Calculated properties

r2SCAN with HSE06 band edges run on Bi₂SiO₅ (space group Cmc2₁), H interstitial, in the growth that favours it most finished: formation energy with Fermi level in mid gap = 0.60 eV
r2SCAN+rVV10 with HSE06 band edges run on BaAg2SnSe4 (space group I222), N on Se's site, in the growth that favours it most finished: formation energy with Fermi level in mid gap = 2.99 eV